First-principles data

ZnCoF6 (#148)
functional: r2SCAN+U
B/G ratio: 1.26
longitudinal wave speed cL: 4.52 km/s
vt: 2.81 km/s
average elastic wave velocity vm: 3.10 km/s
Debye temperature (ΘD): 412 K
theoretical minimum κL: 1.1 W/(m·K)

TiRh8 (#139)
functional: r²SCAN
remark: metallic, and in good metals electrons carry most of the heat
B/G ratio: 1.87
longitudinal wave speed cL: 6.26 km/s
vt: 3.50 km/s
average elastic wave velocity vm: 3.89 km/s
Debye temperature (ΘD): 483 K
theoretical minimum κL: 1.3 W/(m·K)

RbSb2 (#12)
functional: r2SCAN+rVV10
B/G ratio: 1.98
longitudinal wave speed cL: 2.61 km/s
vt: 1.43 km/s
average elastic wave velocity vm: 1.60 km/s
Debye temperature (ΘD): 139 K
theoretical minimum κL: 0.26 W/(m·K)

Rb2NpSe3 (#12)
functional: r2SCAN+rVV10
B/G ratio: 1.85
longitudinal wave speed cL: 3.19 km/s
vt: 1.78 km/s
average elastic wave velocity vm: 1.99 km/s
Debye temperature (ΘD): 184 K
theoretical minimum κL: 0.37 W/(m·K)

BaLa2PtO5 (#127)
functional: r²SCAN
B/G ratio: 2.49
longitudinal wave speed cL: 4.88 km/s
vt: 2.49 km/s
average elastic wave velocity vm: 2.79 km/s
Debye temperature (ΘD): 332 K
theoretical minimum κL: 0.87 W/(m·K)

V2IrPd3 (Pmm2)
functional: r²SCAN
remark: metallic, and in good metals electrons carry most of the heat
B/G ratio: 2.51
longitudinal wave speed cL: 5.13 km/s
vt: 2.62 km/s
average elastic wave velocity vm: 2.93 km/s
Debye temperature (ΘD): 360 K
theoretical minimum κL: 0.98 W/(m·K)

FePt9Sn2 (#123)
functional: r²SCAN
remark: metallic, and in good metals electrons carry most of the heat
B/G ratio: 3.18
longitudinal wave speed cL: 4.26 km/s
vt: 2.00 km/s
average elastic wave velocity vm: 2.25 km/s
Debye temperature (ΘD): 268 K
theoretical minimum κL: 0.73 W/(m·K)

SrNi6Ga4 (#187)
functional: r²SCAN
remark: metallic, and in good metals electrons carry most of the heat
B/G ratio: 2.69
longitudinal wave speed cL: 5.03 km/s
vt: 2.51 km/s
average elastic wave velocity vm: 2.81 km/s
Debye temperature (ΘD): 347 K
theoretical minimum κL: 0.96 W/(m·K)

CaLu2O4 (#63)
functional: r²SCAN
B/G ratio: 2.04
longitudinal wave speed cL: 5.40 km/s
vt: 2.94 km/s
average elastic wave velocity vm: 3.28 km/s
Debye temperature (ΘD): 412 K
theoretical minimum κL: 1.1 W/(m·K)

ScTiFe4 (#216)
functional: r²SCAN
remark: metallic, and in good metals electrons carry most of the heat
B/G ratio: 1.62
longitudinal wave speed cL: 6.22 km/s
vt: 3.62 km/s
average elastic wave velocity vm: 4.02 km/s
Debye temperature (ΘD): 496 K
theoretical minimum κL: 1.3 W/(m·K)

SrPd3Al2 (#191)
functional: r²SCAN
remark: metallic, and in good metals electrons carry most of the heat
B/G ratio: 2.04
longitudinal wave speed cL: 5.09 km/s
vt: 2.77 km/s
average elastic wave velocity vm: 3.09 km/s
Debye temperature (ΘD): 348 K
theoretical minimum κL: 0.85 W/(m·K)

BaLaBiO4 (#74)
functional: r²SCAN
B/G ratio: 3.85
longitudinal wave speed cL: 4.42 km/s
vt: 1.94 km/s
average elastic wave velocity vm: 2.19 km/s
Debye temperature (ΘD): 241 K
theoretical minimum κL: 0.63 W/(m·K)

CrNb2Se6 (P-1)
functional: r2SCAN+rVV10
remark: metallic, and in good metals electrons carry most of the heat
B/G ratio: 1.75
longitudinal wave speed cL: 3.20 km/s
vt: 1.82 km/s
average elastic wave velocity vm: 2.03 km/s
Debye temperature (ΘD): 213 K
theoretical minimum κL: 0.47 W/(m·K)

SrLaPd4Sn2 (#187)
functional: r²SCAN
remark: metallic, and in good metals electrons carry most of the heat
B/G ratio: 2.24
longitudinal wave speed cL: 3.60 km/s
vt: 1.90 km/s
average elastic wave velocity vm: 2.13 km/s
Debye temperature (ΘD): 222 K
theoretical minimum κL: 0.51 W/(m·K)

Gd2Mo4O15 (P-1)
functional: r²SCAN
B/G ratio: 1.92
longitudinal wave speed cL: 4.67 km/s
vt: 2.59 km/s
average elastic wave velocity vm: 2.89 km/s
Debye temperature (ΘD): 347 K
theoretical minimum κL: 0.89 W/(m·K)

MgAg2 (#63)
functional: r²SCAN
remark: metallic, and in good metals electrons carry most of the heat
B/G ratio: 3.61
longitudinal wave speed cL: 3.84 km/s
vt: 1.73 km/s
average elastic wave velocity vm: 1.95 km/s
Debye temperature (ΘD): 223 K
theoretical minimum κL: 0.60 W/(m·K)

ordered Mg0.25Zn0.75O (#31)
functional: r²SCAN
B/G ratio: 3.26
longitudinal wave speed cL: 6.35 km/s
vt: 2.96 km/s
average elastic wave velocity vm: 3.33 km/s
Debye temperature (ΘD): 436 K
theoretical minimum κL: 1.3 W/(m·K)

SrPd3Se4 (#223)
functional: r²SCAN
remark: metallic, and in good metals electrons carry most of the heat
B/G ratio: 2.98
longitudinal wave speed cL: 4.23 km/s
vt: 2.03 km/s
average elastic wave velocity vm: 2.29 km/s
Debye temperature (ΘD): 243 K
theoretical minimum κL: 0.59 W/(m·K)

W3Mo8 (C2/m)
functional: r²SCAN
remark: metallic, and in good metals electrons carry most of the heat
B/G ratio: 2.11
longitudinal wave speed cL: 6.06 km/s
vt: 3.27 km/s
average elastic wave velocity vm: 3.65 km/s
Debye temperature (ΘD): 434 K
theoretical minimum κL: 1.1 W/(m·K)

Mg3RhPd (Cmcm)
functional: r²SCAN
remark: metallic, and in good metals electrons carry most of the heat
B/G ratio: 1.61
longitudinal wave speed cL: 5.06 km/s
vt: 2.95 km/s
average elastic wave velocity vm: 3.27 km/s
Debye temperature (ΘD): 383 K
theoretical minimum κL: 0.94 W/(m·K)

CaPtSn2 (Cmcm)
functional: r²SCAN
remark: metallic, and in good metals electrons carry most of the heat
B/G ratio: 2.56
longitudinal wave speed cL: 3.60 km/s
vt: 1.83 km/s
average elastic wave velocity vm: 2.05 km/s
Debye temperature (ΘD): 214 K
theoretical minimum κL: 0.50 W/(m·K)

Ca2SiS4 (#40)
functional: r²SCAN
B/G ratio: 1.98
longitudinal wave speed cL: 5.33 km/s
vt: 2.93 km/s
average elastic wave velocity vm: 3.27 km/s
Debye temperature (ΘD): 344 K
theoretical minimum κL: 0.78 W/(m·K)

CaNiSi (P21/c)
functional: r²SCAN
remark: metallic, and in good metals electrons carry most of the heat
B/G ratio: 1.79
longitudinal wave speed cL: 5.23 km/s
vt: 2.96 km/s
average elastic wave velocity vm: 3.29 km/s
Debye temperature (ΘD): 370 K
theoretical minimum κL: 0.89 W/(m·K)

Ti2Ge (#62)
functional: r²SCAN
remark: metallic, and in good metals electrons carry most of the heat
B/G ratio: 1.80
longitudinal wave speed cL: 6.21 km/s
vt: 3.51 km/s
average elastic wave velocity vm: 3.90 km/s
Debye temperature (ΘD): 462 K
theoretical minimum κL: 1.2 W/(m·K)